DFT results

compound; space group; method; remark; result
AgCrHfS4; Cm; r2SCAN; -; average chromium spin moment with its induced spin polarisation included 3 μ_B
Ta2VB6; P6/mmm; r2SCAN; The state that began with all its spins parallel has lost its moments, and lies 1.7 meV per spin above this order in r2SCAN, which is far less than parallel spins do in the model. So its spins don't follow the model, and none of these values can be relied on; average vanadium spin moment with its induced spin polarisation included 0.43 μ_B
PbOsF7; P-1; r2SCAN+rVV10; -; average osmium spin moment with its induced spin polarisation included 3 μ_B
Cu2MoBr6; C2/m; r2SCAN; -; "average copper spin moment with its induced spin polarisation included 0.47 μ_B; average molybdenum spin moment with its induced spin polarisation included 2.84 μ_B"
BaFeF6; I4/mmm; r2SCAN+U; -; average iron spin moment with its induced spin polarisation included 4 μ_B
FeS2O6; P-1; r2SCAN+U; -; average iron spin moment with its induced spin polarisation included 4 μ_B
Rb3MnH8; P63mc; r2SCAN; -; average manganese spin moment with its induced spin polarisation included 2 μ_B
Gd(TeO3)Br; Pnma; r2SCAN; -; average gadolinium spin moment with its induced spin polarisation included 7 μ_B
VCrRhIr; Pmmm; r2SCAN; -; average chromium spin moment with its induced spin polarisation included 2.02 μ_B
Mo4Mn; I4/m; r2SCAN; -; average manganese spin moment with its induced spin polarisation included 2.81 μ_B
ZrTiSi; P4/nmm; r2SCAN; -; average titanium spin moment with its induced spin polarisation included 0.82 μ_B
CsVCl3; P63/mmc; r2SCAN+U+rVV10; -; average vanadium spin moment with its induced spin polarisation included 3 μ_B